formula & symmetry & case & functional & remark & result \\
\hline
ordered Mg$_{0.25}$Cd$_{0.75}$Te & Pm$\bar{3}$m & - & WC & - & N(E) within ~0.2 eV of E$_F$ 0.487 states/eV per atom \\
beta-Ga$_2$O$_3$ & - & Mg$_{\mathrm{Ga}}$-Be$_{\mathrm{Ga}}$ associate & HSE06 & the host may rearrange around Be_Ga–Mg_Ga(+1); shallow levels aren't counted & highest charge state in which the defect is stable 1 e \\
Rh5Ir4Pt & P4/mmm & - & r2SCAN & - & absorptive part ε$_2$ of the interband dielectric function averaged from 800 to 2500 nm 72 \\
BaZn$_2$Ga$_2$ & I4/mmm & - & r2SCAN & - & magnitude of the Ga quadrupole coupling constant 23.4 MHz; maximum gallium nuclear quadrupole resonance (NQR) frequency 11.7 MHz \\
AlSb(110)/IrO$_2$ interface & - & - & r2SCAN with HSE06 band edges & this method failed a lab check: a barrier's change between two contacts on one III–V crystal; this method failed a lab check: a barrier's change between two nitrides or other such compounds on Si or Ge & electron barrier height 1.50 eV; hole barrier height 0.07 eV \\
Ba$_2$Y$_3$Si$_2$O$_8$F$_5$ & Pba2 & - & r2SCAN & - & frequency of the highest polar LO mode 1015 cm-1 \\
LaPd$_2$O$_4$(001) surface & I4$_1$/a & La termination above 2 O & r2SCAN & - & workfunction 2.99 eV \\
ScHfAg$_2$Sn$_2$ & P3m1 & - & r2SCAN & - & real part ε$_1$ of the complex permittivity for 633 nm light 5.5; imaginary part of the dielectric constant at a wavelength of 633 nm 20 \\
ThZn2 & P6/mmm & - & r2SCAN & has imaginary modes & most negative phonon frequency -100 cm-1; high-frequency edge of the phonon DOS 197 cm-1 \\
MgMnPd2 & I4/mmm & - & r2SCAN & - & Mn-3d N(E$_F$) per eV per Mn atom 0.16; Pd-4d N(E$_F$) per eV per Pd atom 0.10 \\
SrCaGa$_2$Si$_2$ & P6$_3$/mmc & - & r2SCAN & - & volume 22.7 Å3/atom \\
Ba$_5$In$_4$Te$_4$Se$_7$ & Imm2 & - & r2SCAN+rVV10 & - & single-crystal elastic constant C11 71.4 GPa; single-crystal elastic constant C12 25.8 GPa; single-crystal elastic constant C13 22.0 GPa; single-crystal elastic constant C22 48.5 GPa; single-crystal elastic constant C23 22.0 GPa; single-crystal elastic constant C33 46.4 GPa \\